{"formula": "TaNi5Be2(110)", "sg": "Cmmm", "xc": "RPBE", "adsorption energy of atomic hydrogen at the GGA-RPBE level [eV]": -0.53}
{"formula": "ScCo3C", "sg": "Pm-3m", "case": "(100) surface, slab: large", "xc": "RPBE", "adsorption energy of atomic hydrogen at the GGA-RPBE level [eV]": -1.08}
{"formula": "SrMg9Cu3(010)", "sg": "C2/m", "xc": "RPBE", "adsorption energy of atomic hydrogen at the GGA-RPBE level [eV]": -0.21}
{"formula": "WRu3In2(010)", "sg": "Cmmm", "xc": "RPBE", "adsorption energy of atomic hydrogen at the GGA-RPBE level [eV]": -0.16, "E_ads of CO (RPBE) [eV]": -1.552, "relative adsorption energy E_ad(H) − E_ad(CO) at the RPBE level [eV]": 1.40}
{"formula": "MgCo10Zn4Si5(001)", "sg": "P4/m", "case": "slab: large", "xc": "RPBE", "adsorption energy of atomic hydrogen at the GGA-RPBE level [eV]": -0.42}
{"formula": "MgAg2Zn(110)", "sg": "Fm-3m", "xc": "RPBE", "remark": "relaxed again to a volume 8% larger than its try's", "adsorption energy of atomic hydrogen at the GGA-RPBE level [eV]": 0.21, "E_ads of OH (RPBE) [eV]": -0.40, "relative adsorption energy E_ad(H) − E_ad(OH) at the RPBE level [eV]": 0.62}